Compound & Symmetry & Case & Theory & Electrons' conductivity mass on HSE06's bands [mₑ] \\
\hline
Na2O & Fm-3m & carriers: electrons & a thermal average over PBEsol's bands (fitted to HSE06's) & 0.390 \\